Calculated properties

HSE gives monoclinic NbPd8Pt2Ta in C2/m a calculated E_gap of 0.0 eV.
r²SCAN predicts that hexagonal Ge2Pd3Sc3Si in P-62m has a calculated E_gap of 0.0 eV.
HSE predicts that orthorhombic AlHg2KSe4 in I222 has a calculated E_gap of 1.9 eV.
HSE gives monoclinic AlAsInP in Cm a calculated E_gap of 1.9 eV.
HSE06+D3(BJ) predicts that Zr2Se3Te in P3m1 (on the lattice of Pt2Se3Te) has a calculated E_gap of 0.0 eV.
r²SCAN gives Mg2SnSiP4 in I-4 a calculated E_gap of 2.0 eV.
HISS predicts that Pr2Te4O11 in C2/c (on the r2SCAN structure) (remark: 4f levels left out) has a calculated E_gap of 5.2 eV.
r²SCAN gives HfCu3Si2 in C2/m a calculated E_gap of 0.0 eV.
vdW-DF-cx predicts that VNb3C2N2 in P3m1 has a calculated E_gap of 0.0 eV.
HSE predicts that trigonal Al6N5P in P31m ((0001) in-plane biaxial strain of -2.4%) has a calculated E_gap of 4.5 eV.
HSE predicts that C16H16CuN2O5 in P-1 has a calculated E_gap of 3.8 eV.
r²SCAN predicts that tetragonal Ga2Rh in P4/mmm has a calculated E_gap of 0.0 eV.
HSE gives monoclinic As2OSr4 in P21/m a calculated E_gap of 0.8 eV.
r2SCAN+rVV10 gives Rb2AgAmBr6 in C2/m a calculated E_gap of 0.2 eV.
GGA-PBEsol gives BaTm63 in Fm-3m (remark: 4f levels left out) a calculated E_gap of 0.0 eV.
r²SCAN predicts that tetragonal Cu4Rh2Sr in I4/mmm has a calculated E_gap of 0.0 eV.